formula, space group, functional, plasma frequency [eV], rms Fermi velocity [×10⁵ m/s], resistivity times mean free path [×10⁻¹⁶ Ω m²], lowest plasma frequency [eV], highest plasma frequency [eV], resistivity times mean free path along best axis [×10⁻¹⁶ Ω m²]
NbRh2Ti5, I4/mmm, DFT-r2SCAN, 3.62, 3.25, 13.6, 3.30, 4.20, 9.53
Ga3IrMg3, C2/m, DFT-r2SCAN, 4.90, 7.11, 15.7, 3.19, 6.40, 10.0
PdPt3Zn4, I4/mmm, DFT-r2SCAN, 7.15, 12.0, 11.8, 6.20, 8.75, 8.00
Bi2Mg8Rh, C2/m, DFT-r2SCAN, 3.70, 6.57, 24.9, 2.06, 4.41, 18.4
Au2Pd2Zn7, C2/m, DFT-r2SCAN, 6.24, 9.34, 12.5, 5.29, 7.31, 9.47
CaGe3Rh, I4mm, DFT-r2SCAN, 4.27, 6.37, 18.3, 3.92, 4.89, 13.8
FeGeO, Amm2, DFT-r2SCAN, 4.16, 5.81, 21.6, 1.02, 5.74, 12.7
AlRu3Y3, Cmcm, DFT-r2SCAN, 2.53, 2.77, 23.7, 2.46, 2.63, 20.5